According to r2SCAN+U, NaCrF4 [P21/c] has a band gap pressure coefficient of 21.2 meV/GPa, a calculated dE_g/d ln V of -1.02 eV, a calculated V(∂E_g^dir/∂V) of -0.86 eV, a slope of ln(magnetic moment) vs. ln(volume) of 0.01 and a bulk modulus of 48.1 GPa.